[DFT (r2SCAN)] monoclinic MnCoB₂ (P2₁/m): shortest B–B distance = 1.79 Å, NN Co–B separation = 2.11 Å, NN Mn–B separation = 2.12 Å
[DFT (r2SCAN)] orthorhombic Cu₁₄GaSi (Amm2): shortest Cu–Cu distance = 2.50 Å, NN Cu–Ga separation = 2.53 Å, NN Cu–Si separation = 2.53 Å